Calculated properties

trigonal LaLiCu2Ni2 (P-3m1)
functional: PET-OMat-S (machine-learned potential)
volume of the unit cell (Z = 1): 95.08 Å³
volume per atom: 15.85 Å³

BaSbTe2F (P4/mmm)
functional: DFT-r2SCAN
unit-cell volume (Z = 1): 158.0 Å³

hexagonal LiMnF3 (P6_322)
functional: r2SCAN+U
unit cell volume (10 atoms): 108.3 Å³
volume per atom: 10.83 Å³

rhombohedral InAlPSb (R3m)
functional: DFT-PBE
unit cell volume (hexagonal axes): 271.4 Å³
number of formula units Z: 3
volume per atom: 22.62 Å³

Ag5Sn (C2)
functional: DFT-HSE06
volume of the unit cell (Z = 2): 222.9 Å³
volume per atom: 18.58 Å³

CdPbSnS3 (Pmn21)
functional: PET-MAD-S 1.6 (machine-learned potential)
unit cell volume (12 atoms): 291.2 Å³

orthorhombic Mn3Al3SiGe2 (Aem2)
functional: DFT-r2SCAN
cell volume V: 448.4 Å³
number of atoms in the cell: 36
volume per atom: 12.46 Å³

rhombohedral Zr2TaNb2N5 (R3m)
functional: PET-MAD-S 1.6 (machine-learned potential)
cell volume V (hexagonal axes, 30 atoms): 341.4 Å³

InAg7O4 (P2/m)
functional: SevenNet-l3i5 (machine-learned potential)
unit cell volume (12 atoms): 227.9 Å³

VNBr2 (C2/m)
functional: r2SCAN+rVV10
unit cell volume (16 atoms): 362.9 Å³
volume per atom: 22.68 Å³

orthorhombic LuScB4 (Pmmm)
functional: PET-OMat-S (machine-learned potential)
unit cell volume: 64.15 Å³
number of formula units Z: 1
volume per atom: 10.69 Å³

tetragonal Na2Ti2Sb2O (I4/mmm)
functional: DFT-PBEsol
cell volume V: 279.2 Å³
number of formula units Z: 2

CrB-type scandium monosilicide (Cmcm)
functional: DFT (LDA)
cell volume V (8 atoms): 137.6 Å³

hexagonal V3SiC2 (P6_3/mmc)
functional: DFT-r2SCAN
unit cell volume (12 atoms): 125.3 Å³

orthorhombic ZrTaTi6Si8 (Pmm2)
functional: DFT-PBEsol
unit cell volume (Z = 1): 235.7 Å³

tetragonal Ge5C (I-4m2)
functional: GFN1-xTB (tight binding)
unit cell volume: 242.6 Å³
number of atoms in the cell: 12